DFT results

Crystal, Space group, System, Method, Remark, Result
Sn5NiY3, P-62m, -, r2SCAN meta-GGA, -, "optical dielectric constant (real part, 633 nm) -2.7; imaginary permittivity ε″ at 633 nm 21"
SiGe3, R3m, +1.5% biaxial strain in the (0001) plane, MACE-MPA-0 (machine-learned potential), -, lowest zone-center optical phonon frequency (negative if imaginary) 58.76 cm^-1
Ni2La2O5, P42/m, -, r2SCAN+U, -, rms atomic displacement of lanthanum per Cartesian direction at 0 K 0.032 Å; rms atomic displacement of nickel per Cartesian direction at 0 K 0.037 Å; rms atomic displacement of oxygen per Cartesian direction at 0 K 0.054 Å
NbTiSe4, P2/m, -, r2SCAN+rVV10, -, unscreened free-carrier plasma energy ħω_p 3.36 eV; lowest unscreened intraband plasma energy over electric-field directions 1.21 eV; lowest bulk plasmon energy 20.26 eV; solar absorptivity of the opaque material 58 %; T_vis of a 10 nm film 59 %; width of the hyperbolic region 0.31 eV
BeCdSe2, Pna21, "Cd_Se center, site 4a at 0.05 0.6 0.66, in the growth that favours it most", r2SCAN with HSE06 band edges, -, "formation energy (charge +2, Fermi level at VBM) -0.48 eV; formation energy (charge +1, Fermi level at VBM) 1.10 eV; formation energy (charge 0, Fermi level at VBM) 3.01 eV; formation energy (charge -1, Fermi level at VBM) 5.51 eV; formation energy (charge -2, Fermi level at VBM) 8.85 eV; formation energy (charge -3, Fermi level at VBM) 12.05 eV"
YAsS4, P-1, "2D sheet, 2 layers", HSE06+D3, -, cleavage energy Ecl 0.2 J/m²
ZnAu4Ca2Ge3, P-4m2, -, r2SCAN meta-GGA, -, Ca 3d projected DOS at the Fermi level (states/eV per Ca atom) 0.39; Au 5d projected DOS at the Fermi level (states/eV per Au atom) 0.12; Zn 3d projected DOS at the Fermi level (states/eV per Zn atom) 0.007; Ge 4s projected DOS at the Fermi level (states/eV per Ge atom) 0.049; Ge 4p projected DOS at the Fermi level (states/eV per Ge atom) 0.51
GaPt2, Fm-3m, -, r2SCAN meta-GGA, -, DOS(EF) (with SOC) 0.34 per eV per atom
Zr4Sc2C3S3, C2/c, -, r2SCAN meta-GGA, -, formation energy per atom -1.6 eV/atom
VAg2PO6, C2/m, +1% biaxial strain in the (100) plane, r2SCAN meta-GGA, -, calculated energy gap 1.9 eV
WSSe, Pm, -, rev-vdW-DF2, -, average volume per atom 19 Å³/atom
CrV6Ge, Pm-3, -, r2SCAN meta-GGA, -, shear modulus G 101 GPa; Young's modulus E 255 GPa
ZrBaTeO6, P-31c, at 300 K, r2SCAN meta-GGA, -, cubic-to-harmonic force ratio in percent at classical thermal displacements 14; percentage contribution of four-phonon processes to the scattering of heat-carrying phonons 7; percentage of κ_lat carried by phonon coherences 6
WMoN2, P-6m2, 3 + 3 superlattice, r2SCAN meta-GGA, -, density 12.54 g/cm^3; mean distance to the closest neighbouring atom 2.176 Å; unit cell dimension a 2.861 Å; c 17.25 Å; average nearest-neighbor distance around W (CN = 6) 2.183 Å; average nearest-neighbor distance around Mo (CN = 6) 2.197 Å
Fe10Si6B, P-31m, -, r2SCAN meta-GGA, -, density 6.66 g/cm^3; E_hull (compound itself excluded from the hull) 6 meV per atom; energy of cohesion 5.02 eV/atom; DOS at EF 0.51 per eV per atom
MnPbSr2O6, P21/c, -, r2SCAN+U, -, average volume of strontium atoms by Bader partitioning 15.7 Å^3; average volume of lead atoms by Bader partitioning 13.0 Å^3; average volume of manganese atoms by Bader partitioning 6.8 Å^3; average volume of oxygen atoms by Bader partitioning 12.9 Å^3
Pb2InP3O11, P21/c, -, r2SCAN shifted to the HSE06 gap with spin–orbit coupling, -, "direct absorption onset at α = 1 μm⁻¹ 5.37 eV; calculated absorption edge offset above Eg 0.01 eV; direct absorption onset at α = 10 μm⁻¹ 5.55 eV; coefficient of direct absorption for 589 nm light 0.00 per μm; ideal solar cell efficiency η (thickness L = 0.5 μm, direct absorption) 0.0 %"
Ga2Au2HfMg2, R-3m, -, PET-OMat-S (machine-learned potential), -, Hill-averaged shear modulus GH 42.47 GPa; polycrystalline Young's modulus (Hill) 109.3 GPa; C11 160.3 GPa; C12 75.87 GPa; C13 50.05 GPa; C33 116.5 GPa
MgMn2Rh2P4, P21/m, -, r2SCAN+rVV10, -, density 6.02 g/cm^3; energy of cohesion 4.46 eV/atom; DOS at EF 0.328 per eV per atom
InAgTi3Zr3, R3, -, DFT (PBEsol), -, density of electronic states g(E) within roughly 0.4 eV on either side of the Fermi level 1.086 states/eV per atom; Hill-averaged shear modulus GH 55.65 GPa; polycrystalline Young's modulus (Hill) 143.7 GPa; maximum phonon frequency at Γ (simulation cell) 283.4 cm^-1; formation energy referenced to the Pm-3 phases of Zr6AgIn and Ti6AgIn 24.23 meV per atom; ν_VRH 0.291
AlFe14Si, P4/mmm, -, r2SCAN meta-GGA, "metallic, and in good metals electrons carry most of the heat", B/G ratio 2.49; P-wave velocity VP 5.94 km/s; shear wave velocity 3.04 km/s; mean sound speed 3.41 km/s; Debye temperature 446 K; minimal lattice thermal conductivity (k_min) 1.3 W/m·K
Y3MnGaS7, P63, -, r2SCAN and HSE06, -, highest polar LO phonon frequency 404 cm^-1
IrLaAs, I41md, -2% biaxial strain in the (100) plane, r2SCAN meta-GGA, -, average volume per atom 22 Å³/atom
Ru2Sr4O9, P321, -, r2SCAN meta-GGA, -, shear modulus G 48 GPa; Young's modulus E 123 GPa